[DFT (r2SCAN)] CrOs2Ru2 (space group #194): volumetric mass density = 15.37 g/cm3, atomisation energy per atom = 6.39 eV/atom, D(EF) = 0.75 per eV per atom
[TPSS] YScIn2N4 (space group I-4m2): me* = 0.18 m0
[r2SCAN+rVV10] rock-salt NaCl (space group Fm-3m): E_f = -2.15 eV/atom; vs expt.: formation enthalpy = -411 kJ/mol (298 K, bomb calorimetry)
[r2SCAN+rVV10] BaSnP2S6 (space group P21): volumetric mass density = 3.46 g/cm3, decomposition energy (negative if stable) = 8 meV per atom, atomisation energy per atom = 4.03 eV/atom
[DFT (r2SCAN)] ordered GaP0.75As0.25 (space group #115): calculated band-gap energy = 1.71 eV; vs expt.: GaP0.75As0.25 (alloy, F-43m): band gap = 2.12 eV (300 K, indirect, single-crystal epitaxial film, optical measurement)
[PET-OMAD-S (machine-learned potential)] wurtzite MgS: orientation-averaged phonon thermal conductivity at 300 K = 26.54 W/mK, basal-plane (⊥ c) lattice thermal conductivity at T = 300 K = 25.87 W/mK, lattice contribution to the c-axis thermal conductivity at 300 K = 27.87 W/mK, isotopically pure lattice thermal conductivity κ_pure at 300 K, averaged over x, y and z = 27.60 W/mK
[r2SCAN+D4] Br2FSb (space group #8): calculated Eg^dir = 3.92 eV
[DFT (r2SCAN)] CaGe4LuNi2 (space group #38): solar absorption efficiency of a flat surface = 46 %, negative of the ratio of the real to the imaginary part of the permittivity at 633 nm = 0.00, optical reflectivity at a wavelength of 633 nm = 42 %, T_vis (daylight, 10 nm thick film) = 32 %, difference in %R between polarizations (λ = 633 nm) = 1 points, imaginary part of the interband dielectric function averaged over 800–2500 nm = 24.8